| formula | space group | system | functional | result |
|---|---|---|---|---|
| Cs2Co(SO4)2·6H2O Tutton's salt | - | - | r2SCAN+U | ΔE_hull 0.0 meV atom⁻¹; density 2.86 g/cm3 |
| NpCs2F8 | No. 139 | - | r2SCAN+U | net spin moment 0.09 μ_B/atom |
| Co4MnGe6 (001) | No. 121 | 8.5 Å thick film | PBEsol+DMFT | long-time d-shell moment in the paramagnet (maximum over sites) 4.052 μB; maximum equal-time d-shell moment 4.129 μB |
| NpK5O5 | No. 5 | - | r²SCAN | ΔE_hull 42 meV atom⁻¹; atomization energy per atom 4.19 eV per atom; density 3.88 g/cm3; formation energy with SOC -2.132 eV per atom |
| La6P5 | No. 12 | - | r2SCAN+rVV10 | NN La–P separation 2.90 Å |
| GaPt2Hf2Sb | No. 122 | - | HSE06 + SOC | intrinsic carrier density at 600 K 9.7e+14 per cm³; intrinsic carrier density at 900 K 9.9e+16 per cm³ |
| WSrON2 | No. 1 | O-site C, on the 1a site, fractional coordinates 0.25, 0.75, 0.27 | r2SCAN with HSE06 band edges | zero-phonon transition energy for hole capture by the q = -2 defect 0.92 eV; relaxation energy for hole capture in charge state -2 0.49 eV; avg. phonon energy (h⁺ capture at q = -2) 55 meV; HR factor S, lower limit (h⁺ capture, charge state -2) 8.9; classical energy barrier for hole capture by multiphonon emission at charge -2 0.09 eV |
| CuAlTe2(110) (I-42d)/CuI(110) (F-43m) interface | - | - | r2SCAN+rVV10 | ideal work of separation 0.721 J/m2; shortest nearest-neighbor distance across the interface 2.50 Å; interfacial dipole energy 0.314 eV |